Simulation summary

Q: What does SevenNet-0 (machine-learned potential) give for TaWMo (Cmmm)?
A: The enthalpy of mixing ΔH_mix from the Fmmm end members W₂Mo and Ta₂Mo is -126.3 meV atom⁻¹.